Compound	Symmetry	System	Functional	Result
NbPtIr4	F-43m	-	PBEsol	compression modulus 307 GPa
(110)-oriented chalcopyrite copper aluminum diselenide surface	-	top layer CuAlSe2, then CuAlSe2	r2SCAN	half the trace of the surface stress tensor (tensile positive) 0.5 N/m
MgRhIr2	Imma	-	r2SCAN	Fermi-level density of states 0.77 per eV per atom
half-Heusler TaFeSb	-	(111) biaxial strain, ε = +2.4%	MS1	cell volume per atom 17.5 Å³ per atom
YMgCu4	F-43m	-	r2SCAN	ω_p 4.65 eV; √⟨v_F²⟩ 5.66 ×10⁵ m/s; λ × ρ_0 13.2 ×10⁻¹⁶ Ω m²
Ti3Ta2Mn3	Immm	-	r2SCAN	Ti 3d PDOS at E_F (states/eV/Ti atom) 0.93; Ta 5d PDOS at E_F (states/eV/Ta atom) 0.62; Mn 3d PDOS at E_F (states/eV/Mn atom) 1.00
langasite-type Sr3Fe3SbSi2O14	-	at 300 kelvin	r²SCAN+U	lattice contribution to the thermal conductivity 1.3 W/(m K); monoisotopic lattice thermal conductivity 1.3 W/(m K); lattice thermal conductivity κ_L for 100 nm grains 1.2 W/(m K); phononic thermal diffusivity 0.57 mm²/s; constant-volume volumetric heat capacity ρc_v 2.25 MJ/(m³ K); heat-capacity-weighted relative anharmonic linewidth (% of phonon frequency) 4.4
CaCu4Al8	I4/mmm	-	r2SCAN	Ca 3d PDOS at E_F (states/eV/Ca atom) 0.25; Cu 3d PDOS at E_F (states/eV/Cu atom) 0.057; Al 3p PDOS at E_F (states/eV/Al atom) 0.16
Zr5SnSi2	I4/mcm	-	r2SCAN	Fermi-level density of states 0.80 per eV per atom
ZrNbSb	Pnma	-	r2SCAN	N(E_F) with SOC 0.45 per eV per atom
manganese distannide	I4/mcm	-	r2SCAN	dω/dP of the highest-frequency phonon 6.6 cm-1/GPa; Gruneisen parameter of the highest phonon mode 1.67; γ_min for phonon modes with ω ≥ 50 cm-1 1.4; K_0 56 GPa
SrPt2Al9	P6/mmm	-	PBEsol	lowest zone-centre optic mode frequency (negative when imaginary) -102.4 1/cm